Simulation summary

## LiCdInTe2Se (P1)
MACE-MPA-0 (machine-learned potential) results
unit-cell volume: 192.7 Å³
number of formula units Z: 1

## Li2CaCd (Fm-3m)
r²SCAN results
conventional cell volume: 364.8 Å³
number of formula units Z: 4

## CsMnCoF5 (Imma)
PBE+U results
volume of the unit cell (32 atoms): 566.4 Å³
volume per atom: 17.70 Å³

## Li2ZnFe(PO4)2 (P21/m)
r²SCAN+U results
unit cell volume (28 atoms): 285.9 Å³
volume per atom: 10.21 Å³

## Rb2MgFe3F12 (C2/m)
PBE+U results
volume of the conventional unit cell (Z = 2): 580.0 Å³

## LiBiTe2 (I41/amd)
PBEsol results
cell volume V: 463.4 Å³
number of formula units Z: 4

## cubic SrRuO3 (Pm-3m)
PBE results
unit-cell volume (Z = 1): 62.95 Å³
volume per atom: 12.59 Å³

## TiMnPt2 (P4/mmm)
r²SCAN results
cell volume: 59.24 Å³
number of formula units Z: 1

## GeSi4C5 (R3m)
PET-OMat-S (machine-learned potential) results
conventional cell volume (hexagonal axes): 324.5 Å³
number of formula units Z: 3

## Al3PAs2 (Cm)
PET-OMAD-S (machine-learned potential) results
volume of the conventional unit cell: 528.7 Å³
number of atoms in the cell: 24
volume per atom: 22.03 Å³

## PbCu9Cd3Sb3S13 (R3)
HSE06 results
unit-cell volume (hexagonal axes, 87 atoms): 1837 Å³

## BaYPt4 (F-43m)
r²SCAN results
volume of the conventional unit cell: 477.7 Å³
number of formula units Z: 4
volume per atom: 19.91 Å³

## Ba2Sr2HfNbTi2O12 (P-4m2)
r²SCAN results
cell volume V (Z = 1): 263.2 Å³

## Lu3ScSb4 (Pm-3m)
r²SCAN+rVV10 results
volume of the conventional unit cell (8 atoms): 217.4 Å³

## Sc4Pd2AuIn (R-3m)
PBEsol results
unit-cell volume (hexagonal axes, Z = 3): 452.8 Å³

## α-cristobalite silicon(IV) oxide (P41212)
PBE results
cell volume: 184.3 Å³
number of atoms in the cell: 12

## Ca2AgY (P4mm)
TPSS results
unit cell volume (Z = 1): 127.5 Å³

## PdPtSi4 (Fdd2)
PBEsol results
unit-cell volume: 751.6 Å³
number of atoms in the cell: 48

## La2MgBeO5 (Imma)
r²SCAN results
unit cell volume: 433.4 Å³
number of atoms in the cell: 36

## Nb3W2Mo (Amm2)
HSE06 results
unit cell volume (Z = 2): 198.2 Å³

## BaCuSi2 (R-3m)
LDA results
cell volume V (hexagonal axes, 12 atoms): 244.6 Å³

## NaCa2ScO4 (Fmm2)
r²SCAN results
volume of the unit cell (32 atoms): 410.2 Å³
volume per atom: 12.82 Å³

## SnPt4S3Se7 (P3m1)
vdW-DF3-opt2 results
conventional cell volume (Z = 1): 310.9 Å³
volume per atom: 20.72 Å³

## Y3Sc4InN8 (Pmmm)
PET-OMat-S (machine-learned potential) results
unit cell volume: 207.9 Å³
number of formula units Z: 1

## Tl2Sb (Pnma)
r²SCAN results
unit cell volume: 384.5 Å³
number of formula units Z: 4

## Co2Te (Cmcm)
r²SCAN+rVV10 results
conventional cell volume: 215.2 Å³
number of formula units Z: 4

## LiMn2Fe4S8 (P-42m)
r²SCAN results
cell volume V: 306.6 Å³
number of atoms in the cell: 15

## Fe2Pt (P-3m1)
HSE12 results
unit cell volume (6 atoms): 83.76 Å³

## Ag2FeSiSe4 (Pmn21)
r²SCAN results
conventional cell volume: 385.9 Å³
number of atoms in the cell: 16
volume per atom: 24.12 Å³

## Fe2SeTe (P-6m2)
SevenNet-0 (machine-learned potential) results
unit cell volume: 69.44 Å³
number of formula units Z: 1

## La3FeSn (P4mm)
HSE06 results
unit cell volume (Z = 1): 144.4 Å³

## Mg30SnSe32 (Pm-3m)
r²SCAN+rVV10 results
conventional cell volume (Z = 1): 1308 Å³